Calculated properties

At the GGA-PBE level, Zr2Hf3N5 (space group R-3m) shows a frequency of the lowest Γ-point optical mode (negative values denote imaginary frequencies) of 83.20 cm^-1.
According to MACE-MPA-0+D3(BJ) (machine-learned potential), a sheet of Bi2Sb2S3Te3 (space group C2/m) (1 layer) has an energy of cleavage of 0.4 J m-2.
According to r²SCAN+rVV10, AuLiSe2 (space group C2/c) has a net magnetization of 0.0 Bohr magnetons per atom.
According to r²SCAN+rVV10, CsLuI2Cl2 (space group P2/c) has a density of 4.24 g/cc, a signed distance to the hull of all other phases (positive above) of 37 meV/atom and an energy of cohesion of 3.91 eV per atom.
According to WC, rock-salt ScN (+2.4% uniaxial strain along [110], other dimensions held) has a N(E) within ~0.2 eV of E_F of 0.027 states/eV per atom.
According to GGA-PBE, Cs9I4Cl5 (space group I4/mmm) has a density of 2.09 g/cc, a signed distance to the hull of all other phases (positive above) of 67 meV/atom and an energy of cohesion of 2.79 eV per atom.
According to GGA-PBEsol, LiBSiO4 (space group I-4) (at 15 GPa) (remark: without LO-TO splitting) has a maximum zone-center phonon frequency (no LO-TO splitting) of 1024 cm^-1.
According to r²SCAN, VAlSr2O6 (space group Fm-3m) has a theoretical bandgap of 1.5 eV.